[r²SCAN] Co₂MnGe (space group Imm2, #44): cell volume V (Z = 2) = 97.44 Å³, volume per atom = 12.18 Å³
[MACE-MPA-0+D3(BJ) (machine-learned potential)] PbRuO3 (space group P21/m) (remark: doubtful: it relaxed to a cell whose proportions differ from the given one's by over 8%): volume of the unit cell (Z = 2) = 133.8 Å³
[PBEsol] AlIn3AsSb3 (space group Cm): conventional cell volume = 503.6 Å³, number of formula units Z = 2
[vdW-DF3-opt2] zinc blende BeSe (space group F4̄3m, #216): unit-cell volume = 137.0 Å³, number of formula units Z = 4